According to r2SCAN+SOC, trigonal Ti3Fe8Pt (P3m1) has a magnetocrystalline anisotropy energy per unit volume of -1.35 MJ/m³, a magnetocrystalline anisotropy energy of -0.17 meV per magnetic atom and a spin part of the magnetisation of 1.19 T.

According to DFT-r2SCAN, monoclinic Mg2AlTaN4 (Pc) has a K0 of 149 GPa.